DFT results

[PBE] tetragonal VO₂ [I4/mmm] (remark: other calculations of this phase find no net moment): magnetic moment per formula unit = 0.96 μB
[PBEsol] monoclinic Ti₅VGa₂ [Pm]: magnetic moment per formula unit = 0.00 μB
[r2SCAN+rVV10] monoclinic C₃Se₂Cl₄ [P2₁/m]: magnetic moment per formula unit = 0.00 μB
[r2SCAN] hexagonal LiBeB₂C₂ [P6₃/mmc]: magnetic moment per formula unit = 0.00 μB
[r2SCAN] rhombohedral Ca₂Rh₃In [R-3m]: magnetic moment per formula unit = 0.00 μB
[HSE06] MgSn2O5 [P-1]: magnetic moment per formula unit = 0.00 μB
[r2SCAN] tetragonal SrCa₄O₅ [I4/m]: magnetic moment per formula unit = 0.00 μB
[r2SCAN] CdZnSiTe2Se2 [C2]: magnetic moment per formula unit = 0.00 μB
[r2SCAN] Cs3CrF6 [Fm-3m] (remark: another spin order may be lower): magnetic moment per formula unit = 3.0 μB
[r2SCAN] Sc2TiS5 [C2]: magnetic moment per formula unit = 0.00 μB
[PBEsol] tetragonal URu₂Si₂ [I4/mmm] (remark: not the ground state): magnetic moment per formula unit = 0.00 μB
[r2SCAN] CaTa2O6 [Pnma]: magnetic moment per formula unit = 0.00 μB
[PBE+U] orthorhombic NaFeF₃ [Cmcm] (remark: other calculations of this phase find no net moment): magnetic moment per formula unit = 4.0 μB
[LDA] tetragonal Co₂RuPtCu₄ [P4mm] (remark: another spin order may be lower): magnetic moment per formula unit = 1.71 μB
[r2SCAN+rVV10] GeIr2Te3 [P21]: magnetic moment per formula unit = 0.00 μB
[LDA] cubic Fe₁₁Si₅ [Pm-3m]: magnetic moment per formula unit = 11.75 μB
[r2SCAN+rVV10] hexagonal CrNiAs [P-62m]: magnetic moment per formula unit = 3.14 μB
[vdW-DF] orthorhombic Sc₃Mn₂CuPb₃ [Amm2] (remark: another spin order may be lower): magnetic moment per formula unit = 6.60 μB
[r2SCAN] chalcopyrite BeSiAs₂: magnetic moment per formula unit = 0.00 μB
[HSE06] trigonal LiFe₂F₆ [P321]: magnetic moment per formula unit = 5.7 μB
[r2SCAN] Na2PtS2 [Immm]: magnetic moment per formula unit = 0.00 μB
[OFR2] monoclinic Ti₃WO₈ [P2] (remark: another spin order may be lower): magnetic moment per formula unit = 1.99 μB
[HSE06] tetragonal YCuOSe [P4/nmm]: magnetic moment per formula unit = 0.00 μB
[r2SCAN+rVV10] hexagonal CsHg₂F₃ [P-6m2]: magnetic moment per formula unit = 0.00 μB
[HSE06] tetragonal Zn₄(O₂)(SeO₄)₃ [I-4]: magnetic moment per formula unit = 0.00 μB
[r2SCAN] L21 ScCu₂Al: magnetic moment per formula unit = 0.00 μB
[PBE] orthorhombic Li₂(N₃)Cl [C222]: magnetic moment per formula unit = 0.00 μB
[PBE] orthorhombic MnCoPd₂ [Pmmm]: magnetic moment per formula unit = 0.00 μB
[r2SCAN+U] rhombohedral Sr₂CrRuO₆ [R-3]: magnetic moment per formula unit = 0.00 μB
[r2SCAN] tetragonal AgO: magnetic moment per formula unit = 0.00 μB
[r2SCAN] monoclinic Co₂Cu₃ [C2/m] (remark: another spin order may be lower): magnetic moment per formula unit = 3.50 μB
[r2SCAN] monoclinic Ca₄Al₂Si₂O₁₁ [C2]: magnetic moment per formula unit = 0.00 μB